Q: What does HSE give for Y4HfRu in P4/mmm?
A: The cell volume is 165.2 Å³, the number of atoms in the cell is 6 and the volume per atom is 27.53 Å³.

Q: What does r²SCAN give for Fe₄CoGa in #123?
A: The unit-cell volume is 71.52 Å³ and the number of atoms in the cell is 6.

Q: What does r²SCAN+rVV10 give for C₈H₉NO₄S in #2?
A: The volume of the unit cell is 447.6 Å³ and the number of formula units Z is 2.

Q: What does SevenNet-l3i5 (machine-learned potential) give for Rb₂MgGeO₄ in #82?
A: The volume of the unit cell (Z = 2) is 278.0 Å³ and the volume per atom is 17.38 Å³.

Q: What does r²SCAN+rVV10 give for Tl₂HgThBr₆ in #146?
A: The conventional cell volume (hexagonal axes, Z = 3) is 1230 Å³ and the volume per atom is 40.99 Å³.

Q: What does r²SCAN give for B₃N₂P in #44?
A: The unit cell volume is 92.69 Å³ and the number of formula units Z is 2.

Task: estimate the r²SCAN result for MgCdSe2 in Pna21.
Answer: volume of the unit cell 439.2 Å³, number of atoms in the cell 16 and volume per atom 27.45 Å³

Q: What does r²SCAN give for GePS in #62?
A: The volume of the unit cell is 559.2 Å³ and the number of formula units Z is 8.

Task: estimate the PET-OMat-S (machine-learned potential) result for CuCoSe₂ in #156 (remark: not the ground state).
Answer: unit cell volume 80.38 Å³, number of atoms in the cell 4 and volume per atom 20.09 Å³

Q: What does LDA give for TaPtZn₂ in #99?
A: The unit-cell volume (4 atoms) is 57.67 Å³ and the volume per atom is 14.42 Å³.

Task: estimate the PW91 result for WMoGe in #160.
Answer: volume of the conventional unit cell (hexagonal axes, 9 atoms) 145.9 Å³

Task: estimate the r²SCAN result for alpha-TiAu.
Answer: unit-cell volume 67.32 Å³, number of atoms in the cell 4 and volume per atom 16.83 Å³

Q: What does r²SCAN give for Rh2O3(II)-type indium oxide?
A: The conventional cell volume (Z = 4) is 248.3 Å³ and the volume per atom is 12.41 Å³.

Task: estimate the r²SCAN+D4 result for CsAlS₂ in #15.
Answer: cell volume (16 atoms) 489.9 Å³

Task: estimate the rev-vdW-DF2 result for Hf₂ZrTiSe₈ in #164.
Answer: volume of the unit cell 290.4 Å³ and number of atoms in the cell 12

Q: What does r²SCAN give for DyPtAs in P63/mmc?
A: The conventional cell volume (12 atoms) is 240.1 Å³.

Task: estimate the r²SCAN result for TiGe2O6 in C222.
Answer: unit-cell volume 318.4 Å³ and number of atoms in the cell 18

Q: What does GGA-PBE give for MgThO₃ in #62?
A: The cell volume V (Z = 4) is 252.0 Å³.

Task: estimate the GGA-PBEsol result for B2 ruthenium aluminide.
Answer: conventional cell volume (2 atoms) 26.36 Å³

Q: What does MACE-MPA-0 (machine-learned potential) give for lanthanum oxytelluride in #164?
A: The cell volume V (5 atoms) is 113.4 Å³ and the volume per atom is 22.69 Å³.

Task: estimate the r²SCAN+rVV10 result for TaMoNiPt in #47.
Answer: cell volume 58.27 Å³, number of atoms in the cell 4 and volume per atom 14.57 Å³

Q: What does GGA-PBE give for ZrIr₅Te₂ in #139?
A: The volume of the unit cell (Z = 2) is 338.1 Å³ and the volume per atom is 21.13 Å³.

Task: estimate the r²SCAN+rVV10 result for chalcopyrite copper aluminum diselenide in #122.
Answer: cell volume V 341.8 Å³, number of atoms in the cell 16 and volume per atom 21.36 Å³

Q: What does GGA-PBE give for Li2Pt7Pd7 in Cm?
A: The volume of the conventional unit cell (Z = 2) is 479.9 Å³.

Q: What does SevenNet-l3i5 (machine-learned potential) give for LiNbSO in P2221 (remark: doubtful: it relaxed to a cell whose proportions differ from the given one's by over 8%)?
A: The unit cell volume (8 atoms) is 125.6 Å³.

Q: What does r²SCAN+U give for V₂SiO₆ in #4?
A: The unit-cell volume (72 atoms) is 768.2 Å³.

Q: What does MACE-MPA-0+D3(BJ) (machine-learned potential) give for Sr₂ZrHfO₆ in #127?
A: The unit cell volume (20 atoms) is 278.5 Å³ and the volume per atom is 13.93 Å³.

Q: What does SevenNet-0 (machine-learned potential) give for Zr₂CO in #123?
A: The cell volume is 50.57 Å³ and the number of atoms in the cell is 4.

Task: estimate the optB88-vdW result for mercury telluride in #154.
Answer: volume of the conventional unit cell (6 atoms) 189.2 Å³

Task: estimate the GGA-PBEsol result for cubic titanium dioxide in #225.
Answer: unit cell volume (12 atoms) 109.4 Å³

Q: What does r²SCAN+rVV10 give for YFeH4 in Cmcm?
A: The unit cell volume is 193.4 Å³, the number of formula units Z is 4 and the volume per atom is 8.060 Å³.

Q: What does PET-OMat-S (machine-learned potential) give for NaLa₂TaO₆ in #14?
A: The volume of the conventional unit cell is 285.2 Å³ and the number of formula units Z is 2.